DFT (r2SCAN) gives Sr2CaLaO4 (P2/m, no. 10) a daylight transmittance of a 10 nm film of 94 %, a hyperbolic spectral bandwidth Δ(ħω) of 0.00 eV and an average interband dielectric loss factor ε″ over the 800–2500 nm band of 0.73. DFT (r2SCAN) gives Ca2MgIn2 (C2/m, no. 12) an elastic constant C11 of 49.1 GPa, an elastic constant C12 of 32.1 GPa, an elastic constant C13 of 21.4 GPa, an elastic constant C22 of 60.9 GPa, an elastic constant C23 of 25.3 GPa and an elastic constant C33 of 63.7 GPa.